Calculations on tetragonal V4CoIr3 in I4/mmm, tetragonal with DFT-r2SCAN yield a C11 of 324 GPa, a C12 of 199 GPa, a C13 of 202 GPa, a C33 of 398 GPa, a C44 of 140 GPa and a C66 of 181 GPa.
With r2SCAN+U, we obtain for Na2CuFeF7 in Cc a C44 of 24.4 GPa, a C55 of 27.7 GPa, a C66 of 27.7 GPa, a C15 of 9.8 GPa, a C25 of -2.4 GPa and a C35 of 3.7 GPa.
With DFT-r2SCAN, we obtain for tetragonal HfZrPt in P4/mmm, tetragonal a C11 of 255 GPa, a C12 of 111 GPa, a C13 of 122 GPa, a C33 of 177 GPa, a C44 of 78.3 GPa and a C66 of 63.7 GPa.
With DFT-r2SCAN, we obtain for tetragonal Ta3In in P4/mmm, tetragonal a C11 of 256 GPa, a C12 of 150 GPa, a C13 of 122 GPa, a C33 of 234 GPa, a C44 of 101 GPa and a C66 of 108 GPa.
Calculations on YPd5Ga2 in I4/mmm with DFT-r2SCAN yield a C11 of 208 GPa, a C12 of 113 GPa, a C13 of 118 GPa, a C33 of 203 GPa, a C44 of 73.1 GPa and a C66 of 62.1 GPa.
Calculations on orthorhombic LaNiSnSi in Cmcm, orthorhombic with DFT-r2SCAN yield a C11 of 141 GPa, a C12 of 60.3 GPa, a C13 of 51.5 GPa, a C22 of 143 GPa, a C23 of 70.5 GPa and a C33 of 176 GPa.
With DFT-r2SCAN, we obtain for Pt3Bi4 in C2/m a C44 of 22.0 GPa, a C55 of 22.0 GPa, a C66 of 33.3 GPa, a C15 of -2.3 GPa, a C25 of -2.4 GPa and a C35 of 4.1 GPa.
Calculations on monoclinic Ti2CuGa3 in Cm, monoclinic with DFT-r2SCAN yield a C46 of -6.2 GPa.
With DFT-r2SCAN, we obtain for orthorhombic Pd3Pb2As in Cmc2_1, orthorhombic a C44 of 50.4 GPa, a C55 of 30.7 GPa and a C66 of 24.2 GPa.
Calculations on tetragonal TiNiPdZn in I-4m2, tetragonal with DFT-r2SCAN yield a C11 of 199 GPa, a C12 of 172 GPa, a C13 of 145 GPa, a C33 of 251 GPa, a C44 of 90.8 GPa and a C66 of 128 GPa.
Calculations on Nb2MoTe6 in C2/m with r2SCAN+rVV10 yield a C46 of 11.5 GPa.
With DFT-r2SCAN, we obtain for YP2 in P21/c a C11 of 158 GPa, a C12 of 43.3 GPa, a C13 of 50.5 GPa, a C22 of 162 GPa, a C23 of 55.6 GPa and a C33 of 166 GPa.
Calculations on Ba3Rh4Zn2 in C2/m with DFT-r2SCAN yield a C11 of 87.5 GPa, a C12 of 30.3 GPa, a C13 of 41.7 GPa, a C22 of 130 GPa, a C23 of 45.6 GPa and a C33 of 80.2 GPa.
With DFT-r2SCAN, we obtain for tetragonal CaScAu4 in P4/mmm, tetragonal a C11 of 122 GPa, a C12 of 87.4 GPa, a C13 of 75.6 GPa, a C33 of 162 GPa, a C44 of 38.4 GPa and a C66 of 64.2 GPa.
With r2SCAN+U, we obtain for triclinic Ag4CoF7 in P-1, triclinic a C24 of 3.6 GPa, a C25 of 2.1 GPa, a C26 of 2.4 GPa, a C34 of -6.9 GPa, a C35 of 8.5 GPa and a C36 of 0.4 GPa.
With DFT-r2SCAN, we obtain for Rb2Sc4O7 in P-31m a C11 of 197 GPa, a C12 of 90.4 GPa, a C13 of 55.6 GPa, a C33 of 182 GPa, a C44 of 46.0 GPa and a C15 of 12.9 GPa.
With DFT-r2SCAN, we obtain for tetragonal YRu4Sn6 in I-42m, tetragonal a C11 of 216 GPa, a C12 of 81.1 GPa, a C13 of 90.1 GPa, a C33 of 224 GPa, a C44 of 64.6 GPa and a C66 of 52.2 GPa.
With r2SCAN+rVV10, we obtain for orthorhombic P3N3Cl3F3 in Cmc2_1, orthorhombic a C11 of 22.9 GPa, a C12 of 10.4 GPa, a C13 of 4.7 GPa, a C22 of 18.8 GPa, a C23 of 3.3 GPa and a C33 of 24.4 GPa.
Calculations on triclinic ZnAl2Te3Se in P1, triclinic with r2SCAN+rVV10 yield a C11 of 59.5 GPa, a C12 of 28.0 GPa, a C13 of 30.6 GPa, a C22 of 57.4 GPa, a C23 of 30.4 GPa and a C33 of 59.3 GPa.
Calculations on orthorhombic SnSO4 in Pnma, orthorhombic with r2SCAN+rVV10 yield a C11 of 48.6 GPa, a C12 of 37.4 GPa, a C13 of 3.3 GPa, a C22 of 78.0 GPa, a C23 of 17.4 GPa and a C33 of 51.1 GPa.
Calculations on orthorhombic Mg10Si3O14(OH)4 in Pnnm, orthorhombic with DFT-r2SCAN yield a C44 of 92.6 GPa, a C55 of 99.9 GPa and a C66 of 92.3 GPa.
With DFT-r2SCAN, we obtain for monoclinic NiPtSi2 in P2_1/m, monoclinic a C11 of 307 GPa, a C12 of 153 GPa, a C13 of 125 GPa, a C22 of 263 GPa, a C23 of 148 GPa and a C33 of 272 GPa.
With DFT-r2SCAN, we obtain for tetragonal CaFeRuB2 in I-4m2, tetragonal a C11 of 236 GPa, a C12 of 53.1 GPa, a C13 of 28.7 GPa, a C33 of 135 GPa, a C44 of 30.8 GPa and a C66 of 114 GPa.
Calculations on hexagonal Sr2LaAg6 in P6/mmm, hexagonal with DFT-r2SCAN yield a C11 of 88.6 GPa, a C12 of 58.1 GPa, a C13 of 32.4 GPa, a C33 of 47.0 GPa and a C44 of 18.7 GPa.
With DFT-r2SCAN, we obtain for tetragonal Na5AuO2Se in P4/mmm, tetragonal a C11 of 72.6 GPa, a C12 of 10.4 GPa, a C13 of 23.7 GPa, a C33 of 102 GPa, a C44 of 9.1 GPa and a C66 of 17.9 GPa.
With r2SCAN+rVV10, we obtain for triclinic C20H12Cd3N14S6 in P-1, triclinic a C45 of -2.8 GPa, a C46 of 1.9 GPa and a C56 of -1.7 GPa.
Calculations on monoclinic Sr2Co(OH)6 in P2_1/c, monoclinic with r2SCAN+U yield a C44 of 41.4 GPa, a C55 of 34.4 GPa, a C66 of 34.3 GPa, a C15 of -3.7 GPa, a C25 of -6.1 GPa and a C35 of -0.4 GPa.
With DFT-r2SCAN, we obtain for orthorhombic WMoRuIr in Pmmm, orthorhombic a C11 of 503 GPa, a C12 of 254 GPa, a C13 of 254 GPa, a C22 of 454 GPa, a C23 of 273 GPa and a C33 of 447 GPa.
Calculations on orthorhombic BiMoO4 in Pnc2, orthorhombic with r2SCAN+U and HSE06 yield a C44 of 31.7 GPa, a C55 of 25.8 GPa and a C66 of 81.1 GPa.
Calculations on triclinic Co2Mn3Fe(PO4)6 in P1, triclinic with r2SCAN+U yield a C45 of 3.9 GPa, a C46 of -2.7 GPa and a C56 of 19.6 GPa.
With DFT-r2SCAN, we obtain for PrNiGe in Pnma a C12 of 52.6 GPa, a C13 of 42.0 GPa, a C22 of 171 GPa, a C23 of 81.6 GPa and a C33 of 86.2 GPa.
Calculations on tetragonal La3Si2 in P4/mbm, tetragonal with DFT-r2SCAN yield a C11 of 106 GPa, a C12 of 41.9 GPa, a C13 of 34.5 GPa, a C33 of 93.2 GPa, a C44 of 39.0 GPa and a C66 of 21.1 GPa.